First-principles data

| Compound | Symmetry | Method | Result |
|---|---|---|---|
| Sn2IF3 | C2221 | r2SCAN | stiffness coefficient c11 20.4 GPa; stiffness coefficient c12 6.1 GPa; stiffness coefficient c13 8.9 GPa; stiffness coefficient c22 18.3 GPa; stiffness coefficient c23 12.8 GPa; stiffness coefficient c33 31.4 GPa |
| CaAu3Sn2 | C2/m | r2SCAN | stiffness coefficient c46 1.4 GPa |
| C7H7Ag2BrO8S | P-1, #2 | r2SCAN+rVV10 | stiffness coefficient c24 6.9 GPa; stiffness coefficient c25 4.4 GPa; stiffness coefficient c26 0.3 GPa; stiffness coefficient c34 0.6 GPa; stiffness coefficient c35 4.6 GPa; stiffness coefficient c36 -1.7 GPa |
| Bi3In3S8 | R-3m, #166 | r2SCAN+rVV10 | stiffness coefficient c11 78.2 GPa; stiffness coefficient c12 60.7 GPa; stiffness coefficient c13 52.6 GPa; stiffness coefficient c33 65.3 GPa; stiffness coefficient c44 12.0 GPa; stiffness coefficient c14 0.9 GPa |
| ScNiAs2 | P4/nmm, #129 | r2SCAN | stiffness coefficient c11 174 GPa; stiffness coefficient c12 65.3 GPa; stiffness coefficient c13 78.8 GPa; stiffness coefficient c33 153 GPa; stiffness coefficient c44 55.3 GPa; stiffness coefficient c66 49.7 GPa |
| Hf3Cr2Ga6 | Pmmn, #59 | r2SCAN | stiffness coefficient c11 223 GPa; stiffness coefficient c12 63.0 GPa; stiffness coefficient c13 50.4 GPa; stiffness coefficient c22 208 GPa; stiffness coefficient c23 66.6 GPa; stiffness coefficient c33 215 GPa |
| AgRuO4 | I-4, #82 | r2SCAN | stiffness coefficient c11 36.4 GPa; stiffness coefficient c12 -1.2 GPa; stiffness coefficient c13 10.7 GPa; stiffness coefficient c33 16.3 GPa; stiffness coefficient c44 7.3 GPa; stiffness coefficient c66 4.6 GPa |
| Y13Sc3 | Amm2, #38 | r2SCAN | stiffness coefficient c44 27.2 GPa; stiffness coefficient c55 26.7 GPa; stiffness coefficient c66 27.8 GPa |
| BaCoRuP2 | I-4m2, #119 | r2SCAN | stiffness coefficient c11 215 GPa; stiffness coefficient c12 74.0 GPa; stiffness coefficient c13 55.8 GPa; stiffness coefficient c33 134 GPa; stiffness coefficient c44 43.7 GPa; stiffness coefficient c66 104 GPa |
| Nd5Ni6In11 | Cmmm, #65 | r2SCAN | stiffness coefficient c11 140 GPa; stiffness coefficient c12 54.0 GPa; stiffness coefficient c13 58.4 GPa; stiffness coefficient c22 136 GPa; stiffness coefficient c23 58.9 GPa; stiffness coefficient c33 146 GPa |
| Ti2Sn | Cmcm, #63 | r2SCAN | stiffness coefficient c11 119 GPa; stiffness coefficient c12 76.4 GPa; stiffness coefficient c13 106 GPa; stiffness coefficient c22 155 GPa; stiffness coefficient c23 66.7 GPa; stiffness coefficient c33 182 GPa |
| K3Gd(BH4)6 | P21/c, #14 | r2SCAN | stiffness coefficient c11 19.0 GPa; stiffness coefficient c12 11.0 GPa; stiffness coefficient c13 10.3 GPa; stiffness coefficient c22 26.5 GPa; stiffness coefficient c23 7.6 GPa; stiffness coefficient c33 20.9 GPa |